First-principles data

formula & symmetry & case & method & result \\
\hline
Al2GaMgZn & I4mm, tetragonal & - & DFT-r2SCAN & DOS near E_F (about ±0.4 eV) 0.212 states/eV per atom \\
CFeY2 & Immm, orthorhombic & spins ferromagnetic & DFT-r2SCAN & DOS near E_F (about ±0.4 eV) 0.598 states/eV per atom; spin polarization around the Fermi energy -6.21 %; max. atomic spin moment m_s 2.131 Bohr magnetons \\